r²SCAN+U predicts that orthorhombic iron(III) niobate (Pna2$_1$) has a Nb–O nearest-neighbor distance of 1.89 Å and a Fe–O nearest-neighbor distance of 1.91 Å.
DFT (r2SCAN) predicts that monoclinic Ac$_2$PaNpN$_6$ (P2$_1$/c) has a Np–N nearest-neighbor distance of 2.09 Å, a Pa–N nearest-neighbor distance of 2.23 Å and an Ac–N nearest-neighbor distance of 2.63 Å.
DFT (r2SCAN) predicts that monoclinic Ca$_3$As$_2$F (C2/c) has a Ca–F nearest-neighbor distance of 2.24 Å, a nearest-neighbour As–As distance of 2.57 Å and a Ca–As nearest-neighbor distance of 2.91 Å.
DFT (r2SCAN) predicts that orthorhombic Ti$_2$Co$_2$Ga (Immm) has a nearest-neighbour Co–Co distance of 2.30 Å, a Ti–Co nearest-neighbor distance of 2.40 Å and a Co–Ga nearest-neighbor distance of 2.42 Å.
DFT (r2SCAN) predicts that monoclinic MgAg$_4$ (C2/m) has a nearest-neighbour Ag–Ag distance of 2.88 Å and a Mg–Ag nearest-neighbor distance of 2.89 Å.
DFT (r2SCAN) gives monoclinic Na$_5$NpO$_6$ (C2/m) a Np–O nearest-neighbor distance of 2.00 Å and a Na–O nearest-neighbor distance of 2.33 Å.
r²SCAN+rVV10 predicts that monoclinic Tl$_3$Pu$_2$Br$_8$ (C2/m) has a Pu–Br nearest-neighbor distance of 2.87 Å and a Tl–Br nearest-neighbor distance of 3.22 Å.
r²SCAN+U predicts that Sr6YMn(BO3)6 (P-1) has a B–O nearest-neighbor distance of 1.36 Å, a Mn–O nearest-neighbor distance of 1.95 Å, an Y–O nearest-neighbor distance of 2.26 Å and a Sr–O nearest-neighbor distance of 2.52 Å.
DFT (r2SCAN) predicts that tetragonal HfTaSi (I4/mmm) has a nearest-neighbour Ta–Ta distance of 2.70 Å, a Ta–Si nearest-neighbor distance of 2.73 Å and a Hf–Si nearest-neighbor distance of 2.74 Å.
DFT (r2SCAN) gives tetragonal Ce$_2$Rh$_2$Tl (P4/mbm) a Ce–Rh nearest-neighbor distance of 2.79 Å and a Rh–Tl nearest-neighbor distance of 3.00 Å.
DFT (r2SCAN) gives orthorhombic Ti$_3$IrO (Cmcm) a Ti–O nearest-neighbor distance of 2.11 Å and a Ti–Ir nearest-neighbor distance of 2.59 Å.
DFT (r2SCAN) gives YNi2Cu10 (Fmmm) a nearest-neighbour Cu–Cu distance of 2.38 Å, a nearest-neighbour Ni–Ni distance of 2.38 Å, a Ni–Cu nearest-neighbor distance of 2.40 Å and an Y–Cu nearest-neighbor distance of 2.94 Å.
DFT (r2SCAN) predicts that ScRuGe2 (Pbam) has a Ru–Ge nearest-neighbor distance of 2.43 Å, a nearest-neighbour Ge–Ge distance of 2.49 Å and a Sc–Ge nearest-neighbor distance of 2.71 Å.
r²SCAN+rVV10 predicts that triclinic C$_2$H$_9$ClFeN$_3$O$_3$S (P$\bar{1}$) has a H–Cl nearest-neighbor distance of 2.11 Å.
DFT (r2SCAN) predicts that orthorhombic Zr$_3$Ti$_2$Co$_3$ (Cmcm) has a Ti–Co nearest-neighbor distance of 2.31 Å and a Zr–Co nearest-neighbor distance of 2.68 Å.
DFT (r2SCAN) predicts that tetragonal La$_2$MnPd$_3$As$_4$ (P$\bar{4}$m2) has a Pd–As nearest-neighbor distance of 2.52 Å, a Mn–As nearest-neighbor distance of 2.60 Å and a La–As nearest-neighbor distance of 3.30 Å.
DFT (r2SCAN) gives tetragonal Hf$_5$NbIn$_2$ (I4/mmm) a nearest-neighbour Hf–Hf distance of 3.09 Å, a Hf–Nb nearest-neighbor distance of 3.09 Å and a nearest-neighbour In–In distance of 3.09 Å.
DFT (r2SCAN) gives tetragonal Zn$_2$OSe (I$\bar{4}$2d) a Zn–O nearest-neighbor distance of 2.01 Å and a Zn–Se nearest-neighbor distance of 2.44 Å.
r²SCAN+rVV10 predicts that orthorhombic Ca$_5$Po$_4$Se (Immm) has a Ca–Se nearest-neighbor distance of 3.03 Å and a Ca–Po nearest-neighbor distance of 3.18 Å.
DFT (r2SCAN) predicts that orthorhombic YbMgH$_4$ (Cmc2$_1$) has a Mg–H nearest-neighbor distance of 1.87 Å and an Yb–H nearest-neighbor distance of 2.23 Å.
r²SCAN+rVV10 predicts that C12H17MnN3 (P-1) has a H–C nearest-neighbor distance of 1.08 Å, a N–C nearest-neighbor distance of 1.33 Å and a N–Mn nearest-neighbor distance of 2.14 Å.
r²SCAN+U predicts that trigonal RbTlUCl$_6$ (P$\bar{3}$1c) has a U–Cl nearest-neighbor distance of 2.64 Å, a Tl–Cl nearest-neighbor distance of 3.20 Å and a Rb–Cl nearest-neighbor distance of 3.32 Å.
DFT (r2SCAN) gives orthorhombic Bi$_2$Ga$_4$O$_9$ (Pbam) a Ga–O nearest-neighbor distance of 1.80 Å and a Bi–O nearest-neighbor distance of 2.14 Å.
r²SCAN+U predicts that trigonal Tl$_3$CdNi$_2$F$_9$ (P$\bar{3}$m1) has a Ni–F nearest-neighbor distance of 2.01 Å, a Cd–F nearest-neighbor distance of 2.22 Å and a Tl–F nearest-neighbor distance of 2.93 Å.
DFT (r2SCAN) predicts that orthorhombic ZrFeB$_4$ (Cmmm) has a nearest-neighbour B–B distance of 1.69 Å, a Fe–B nearest-neighbor distance of 2.17 Å and a Zr–B nearest-neighbor distance of 2.51 Å.
DFT (r2SCAN) predicts that monoclinic CsLaPdO$_3$ (C2/m) has a Pd–O nearest-neighbor distance of 2.02 Å, a La–O nearest-neighbor distance of 2.42 Å and a Cs–O nearest-neighbor distance of 2.93 Å.
r²SCAN+rVV10 gives rhombohedral Tl$_2$Pb(SeO$_4$)$_2$ (R$\bar{3}$m) a Se–O nearest-neighbor distance of 1.64 Å, a Pb–O nearest-neighbor distance of 2.62 Å and a Tl–O nearest-neighbor distance of 2.67 Å.
DFT (r2SCAN) predicts that tetragonal UPb (I4$_1$/amd) has a U–Pb nearest-neighbor distance of 3.26 Å.
DFT (r2SCAN) predicts that monoclinic BaLu$_6$Ge$_7$O$_{24}$ (P2$_1$/m) has a Ge–O nearest-neighbor distance of 1.73 Å, a Lu–O nearest-neighbor distance of 2.15 Å and a Ba–O nearest-neighbor distance of 2.67 Å.
r²SCAN+U+rVV10 gives monoclinic RbSrFeBr$_5$ (C2/c) a Fe–Br nearest-neighbor distance of 2.46 Å, a Sr–Br nearest-neighbor distance of 2.91 Å and a Rb–Br nearest-neighbor distance of 3.29 Å.
r²SCAN+rVV10 predicts that triclinic C$_{15}$H$_{11}$NO$_4$ (P$\bar{1}$) has a H–N nearest-neighbor distance of 1.05 Å, a H–O nearest-neighbor distance of 1.07 Å, a C–H nearest-neighbor distance of 1.08 Å, a C–O nearest-neighbor distance of 1.22 Å, a C–N nearest-neighbor distance of 1.31 Å and a nearest-neighbour C–C distance of 1.37 Å.
DFT (r2SCAN) gives monoclinic Pt$_{19}$Ge$_{12}$ (C2) a Pt–Ge nearest-neighbor distance of 2.38 Å.